First-principles data

Within r2SCAN+U, Cs3Na2NpCl9 (space group P-3m1) is found to have an energy above the convex hull of 27 meV per atom and a ρ_calc of 3.44 g/cm³.

In1 La1 Te2 (space group Amm2, #38) was studied in r2SCAN+rVV10, where its energy above the convex hull equals 0.0 meV per atom, its atomisation energy per atom equals 4.30 eV per atom, its ρ_calc equals 6.81 g/cm³ and its SOC-corrected formation energy equals -1.322 eV per atom.

Within r2SCAN+rVV10, C14H12ClNO2S (space group P-1) is found to have an energy above the convex hull of 222 meV per atom, an atomisation energy per atom of 5.03 eV per atom and a ρ_calc of 1.54 g/cm³.

C₁₂H₃₀O₂₄Sm₂ (space group P-1, #2) was studied in r2SCAN+rVV10 (remark: 4f levels left out), where its energy above the convex hull equals 88 meV per atom and its ρ_calc equals 2.23 g/cm³.

Within r2SCAN+U, F4 Ni1 Zn1 (space group C2/c, #15) is found to have an energy above the convex hull of 61 meV per atom and a ρ_calc of 5.03 g/cm³.

Within r2SCAN, Cr1 Mg1 S4 Sc1 (space group Imma, #74) is found to have an energy above the convex hull of 27 meV per atom, an atomisation energy per atom of 4.63 eV per atom and a ρ_calc of 2.93 g/cm³.

C₁₂H₁₂F₆N₂O₄Si (space group P2₁/c, #14) was studied in r2SCAN+rVV10, where its energy above the convex hull equals 172 meV per atom, its atomisation energy per atom equals 5.02 eV per atom and its ρ_calc equals 1.91 g/cm³.

Within r2SCAN+U+rVV10, Br3 Cs1 V1 (space group P6₃/mmc, #194) is found to have an energy above the convex hull of 0.0 meV per atom and a ρ_calc of 4.54 g/cm³.